Computed values

We ran r2SCAN on NaHg2GaF8 in P2/m and found that its ⟨q_Bader⟩(Na) is 0.91 e, its ⟨q_Bader⟩(Hg) is 1.37 e, its ⟨q_Bader⟩(Ga) is 2.20 e and its ⟨q_Bader⟩(F) is -0.73 e. We ran r2SCAN on Zr3Si in P4_2/n and found that its ⟨q_Bader⟩(Zr) is 0.73 e and its ⟨q_Bader⟩(Si) is -2.18 e. We ran r²SCAN+rVV10 on AgPSe3F6 in C2/m and found that its ⟨q_Bader⟩(Ag) is 0.55 e, its ⟨q_Bader⟩(P) is 3.99 e, its ⟨q_Bader⟩(Se) is 0.14 e and its ⟨q_Bader⟩(F) is -0.83 e. When C14H14BrF3O2 in P-1 is calculated with r²SCAN+rVV10, the ⟨q_Bader⟩(C) is 0.23 e, the ⟨q_Bader⟩(H) is 0.09 e, the ⟨q_Bader⟩(O) is -1.15 e, the ⟨q_Bader⟩(Br) is -0.11 e and the ⟨q_Bader⟩(F) is -0.68 e. When La6FeBi2 in Fm-3m is calculated with r²SCAN+rVV10, the ⟨q_Bader⟩(La) is 0.81 e, the ⟨q_Bader⟩(Fe) is -1.39 e and the ⟨q_Bader⟩(Bi) is -1.73 e. When Mg7Rh3 in C2/m is calculated with r2SCAN, the ⟨q_Bader⟩(Mg) is 1.47 e and the ⟨q_Bader⟩(Rh) is -3.42 e. When Y2Zn3Si in Pmm2 is calculated with r2SCAN, the ⟨q_Bader⟩(Y) is 1.68 e, the ⟨q_Bader⟩(Zn) is -0.71 e and the ⟨q_Bader⟩(Si) is -1.22 e. When Cu3Si (tricopper silicide) in C2/m is calculated with r2SCAN, the ⟨q_Bader⟩(Cu) is -0.01 e and the ⟨q_Bader⟩(Si) is 0.04 e. We ran r2SCAN on Y4NiPt3 in Pm and found that its ⟨q_Bader⟩(Y) is 1.68 e, its ⟨q_Bader⟩(Ni) is -1.20 e and its ⟨q_Bader⟩(Pt) is -1.85 e. When Ti4Ir5Al in P4/mmm is calculated with r2SCAN, the ⟨q_Bader⟩(Ti) is 1.57 e, the ⟨q_Bader⟩(Ir) is -1.67 e and the ⟨q_Bader⟩(Al) is 2.10 e. We ran r²SCAN+rVV10 on C3H6O2 in Pnma and found that its ⟨q_Bader⟩(C) is 0.49 e, its ⟨q_Bader⟩(H) is 0.16 e and its ⟨q_Bader⟩(O) is -1.21 e. When GdCu2InO4 in P-3m1 is calculated with r2SCAN, the ⟨q_Bader⟩(Gd) is 2.11 e, the ⟨q_Bader⟩(Cu) is 0.56 e, the ⟨q_Bader⟩(In) is 1.94 e and the ⟨q_Bader⟩(O) is -1.30 e. When hexagonal terbium trihydride is calculated with r2SCAN, the ⟨q_Bader⟩(Tb) is 1.88 e and the ⟨q_Bader⟩(H) is -0.63 e. We ran r2SCAN on LaMg4Si2 in P42/mnm and found that its ⟨q_Bader⟩(La) is 1.40 e and its ⟨q_Bader⟩(Si) is -3.00 e. We ran r2SCAN on La2ScPt4Si3 in P-4m2 and found that its ⟨q_Bader⟩(La) is 1.61 e, its ⟨q_Bader⟩(Sc) is 1.53 e, its ⟨q_Bader⟩(Pt) is -1.54 e and its ⟨q_Bader⟩(Si) is 0.48 e. We ran r²SCAN+rVV10 on Ba2BiSbS5 in Cmc2_1 and found that its ⟨q_Bader⟩(Ba) is 1.50 e, its ⟨q_Bader⟩(Bi) is 1.33 e, its ⟨q_Bader⟩(Sb) is 1.19 e and its ⟨q_Bader⟩(S) is -1.10 e. When Y2Hf3Ge4 in P41212 is calculated with r2SCAN, the ⟨q_Bader⟩(Y) is 1.58 e, the ⟨q_Bader⟩(Hf) is 1.26 e and the ⟨q_Bader⟩(Ge) is -1.74 e. When SrZnSbBr in R-3m is calculated with r²SCAN+rVV10, the ⟨q_Bader⟩(Sr) is 1.50 e, the ⟨q_Bader⟩(Zn) is 0.38 e, the ⟨q_Bader⟩(Sb) is -1.08 e and the ⟨q_Bader⟩(Br) is -0.80 e. When C6H12CaO12S2 in P-1 is calculated with r²SCAN+rVV10, the ⟨q_Bader⟩(Ca) is 1.68 e, the ⟨q_Bader⟩(H) is 0.55 e, the ⟨q_Bader⟩(C) is 0.16 e, the ⟨q_Bader⟩(O) is -1.33 e and the ⟨q_Bader⟩(S) is 3.40 e. We ran r²SCAN+U on MgNiSi2O6 in C2/c and found that its ⟨q_Bader⟩(Mg) is 1.78 e, its ⟨q_Bader⟩(Ni) is 1.38 e, its ⟨q_Bader⟩(Si) is 3.31 e and its ⟨q_Bader⟩(O) is -1.63 e. When YScGa4 in F-43m is calculated with r2SCAN, the ⟨q_Bader⟩(Y) is 1.42 e, the ⟨q_Bader⟩(Sc) is 1.35 e and the ⟨q_Bader⟩(Ga) is -0.69 e. When LuCoSi in Pnma is calculated with r2SCAN, the ⟨q_Bader⟩(Lu) is 1.56 e, the ⟨q_Bader⟩(Co) is -0.75 e and the ⟨q_Bader⟩(Si) is -0.80 e. We ran r²SCAN+rVV10 on KBaNpS4 in I4mm and found that its ⟨q_Bader⟩(K) is 0.85 e, its ⟨q_Bader⟩(Ba) is 1.54 e, its ⟨q_Bader⟩(Np) is 2.01 e and its ⟨q_Bader⟩(S) is -1.10 e. We ran r2SCAN on Ca2MgNi3Ge4 in P-4m2 and found that its ⟨q_Bader⟩(Ca) is 1.39 e, its ⟨q_Bader⟩(Mg) is 1.55 e, its ⟨q_Bader⟩(Ni) is -0.51 e and its ⟨q_Bader⟩(Ge) is -0.70 e.